Computed values

HSE06 gives SrGeP (P4/nmm, no. 129) a theoretical band gap of 0.0 eV.

r²SCAN+rVV10 predicts that a (100)-oriented surface of AgSi2P3 (Imm2, no. 44) has a surface ionization potential (IP) of 5.4 eV.

r2SCAN gives Ca3Mg2 (P4/mbm, no. 127) a bare Drude plasma energy of 4.52 eV, a lowest unscreened intraband plasma energy over electric-field directions of 4.42 eV, an energy of the lowest plasmon mode of 9.31 eV, a localised surface plasmon Q factor (−ε_1/ε_2) for 633 nm light of 3.0, a solar absorptance α_s (opaque) of 18 % and a visible light transmission (VLT) through a 10 nm film of 65 %.

HSE06 predicts that a Li_Be center in Be2Si2As3P (C2, no. 5) has an acceptor ionization energy (−1/0) of 0.05 eV and a trap depth E_c − E_t (−1/0) of 1.56 eV.

r²SCAN+rVV10 predicts that TlAgIn2Cl8 (R-3, no. 148) has an average QTAIM atomic volume of Tl of 33.8 Å^3, an average QTAIM atomic volume of Ag of 19.1 Å^3, an average QTAIM atomic volume of In of 17.1 Å^3 and an average QTAIM atomic volume of Cl of 30.0 Å^3.

HSE06 gives Ti3FeAl4 (P4/mmm, no. 123) (on the lattice of Mn3FeAl4) (remark: doubtful: it relaxed to a cell whose proportions differ from the given one's by over 8%) a frequency of the lowest Γ-point optical mode (negative values denote imaginary frequencies) of 119.0 cm-1.

r²SCAN shifted to the HSE06 gap predicts that La2GeB2O8 (Pbcn, no. 60) has a direct optical absorption onset E_onset at 1 μm⁻¹ of 6.66 eV, a theoretical E_onset − E_g of 0.19 eV, a direct optical absorption onset E_onset at 10 μm⁻¹ of 7.03 eV, a direct absorption coefficient at 589 nm of 0.00 per μm and an ideal solar cell efficiency for a 0.5 μm thick absorber with direct absorption only of 0.0 %.

r²SCAN+rVV10 gives BiPt2Te2 (P6_3/mmc, no. 194) an imaginary dielectric function ε_2 (interband only) at 3 eV of 12 and an imaginary dielectric function ε_2 (interband only) at 5 eV of 6.7.

r²SCAN+U gives LaMnSbO6 (P312, no. 149) a bulk modulus of 150 GPa.

r²SCAN+rVV10 predicts that C24H22Br6N4O2Pt (P-1, no. 2) has a pressure derivative of the band gap of 11.3 meV/GPa, a theoretical hydrostatic deformation potential of the gap (dE_g/dlnV) of -0.17 eV, a theoretical direct band gap deformation potential ∂E_g,dir/∂ln V of 0.13 eV and a B of 14.6 GPa.

BEEF-vdW gives SrZnC2O6 (R-3, no. 148) (-0.75% biaxial strain in the (10-10) plane) an average volume per atom of 12 Å³/atom.

r²SCAN+rVV10 gives Pt2Se3S (P-3m1, no. 164) an E above hull of 4 meV per atom, an atomization energy per atom of 4.34 eV per atom, a mass density of 8.82 g/cc and a formation energy E_f calculated with spin–orbit coupling (SOC) of -0.433 eV per atom.

r2SCAN predicts that AuBi (Cmcm, no. 63) has a bulk modulus of 50 GPa.

DD-RSH-CAM predicts that a H_i center in 2H-copper indium oxide has a trap level E_t − E_v (0/+1) of 0.67 eV and a donor ionization energy (0/+1) of 1.83 eV.

r2SCAN gives Fe3PdAl4 (P2/m, no. 10) a density of states at the Fermi level of 0.36 per eV per atom.

r2SCAN predicts that Hf3N (P6_322, no. 182) has a ρ × λ (worst axis) of 82.9 ×10⁻¹⁶ Ω m².

r²SCAN+rVV10 predicts that amorphous As15Se51Te34 (remark: a learned potential made the glass) has a ρ of 4.89 g/cc.

r2SCAN gives Ba3CaGa3 (P6_3/mmc, no. 194) a reflectivity at 450 nm of 52 %, a reflectivity at 550 nm of 52 %, a reflectivity at 633 nm of 50 % and a reflectivity at 650 nm of 51 %.

HSE06 predicts that a neutral Ge-on-Hf antisite (site 2 of 2) in Hf3GeO8 (P2/m) (24-atom cell, from the pure elements) (remark: doubtful) has a defect formation energy of 6.5 eV.

r²SCAN+rVV10 gives SnTaTe2 (P6_3/mmc, no. 194) a Fermi-level DOS projected onto Sn 5s orbitals (per eV per Sn atom) of 0.081, a Fermi-level DOS projected onto Sn 5p orbitals (per eV per Sn atom) of 0.38, a Fermi-level DOS projected onto Ta 5d orbitals (per eV per Ta atom) of 0.99, a Fermi-level DOS projected onto Te 5s orbitals (per eV per Te atom) of 0.009 and a Fermi-level DOS projected onto Te 5p orbitals (per eV per Te atom) of 0.15.

r2SCAN gives Ag5In2F12 (C2/m, no. 12) a hole effective mass at 3° from the normal to the bc plane of 2.5 m₀ and a hole effective mass m_h* at 3° from [001] of 49 m₀.

r2SCAN predicts that Y2BiPaO8 (P2/m, no. 10) has an E above hull of 77 meV per atom, an atomization energy per atom of 6.34 eV per atom, a mass density of 7.96 g/cc and a formation energy E_f calculated with spin–orbit coupling (SOC) of -3.005 eV per atom.

r²SCAN+rVV10 predicts that Ba2SeS (R-3m, no. 166) has a bulk modulus of 44 GPa.

vdW-DF3-opt2 gives In3BN4 (P-43m, no. 215) (at 6 GPa) an electronic DOS in a window of about ±0.2 eV centered on the Fermi energy of 0.043 states/eV per atom.